First-principles data

r2SCAN+rVV10 with HSE06 band edges gives P42/mnm MgF2(101) on I-42d CuGaTe2(110) a hole barrier from MgF2 into CuGaTe2 of -5.79 eV and an electron barrier from CuGaTe2 into MgF2 of 2.64 eV. r2SCAN+D3(BJ)-ATM predicts that MgCd3Se4 in No. 215 has a reciprocal of the direction-averaged inverse hole effective mass of 0.334 m0 and a mixing enthalpy with respect to F-43m CdSe and F-43m MgSe of 1.843 meV atom⁻¹. DFT (r2SCAN) predicts that BaNiGe in No. 62 has a Ge 4p electron count per atom (filled states) of 3.6 and an occupied Ge 4p band center relative to the Fermi level of -2.28 eV. DFT (r2SCAN) gives Nb2V5Cu3 in No. 164 a magnetic moment of 0.02 μB per atom.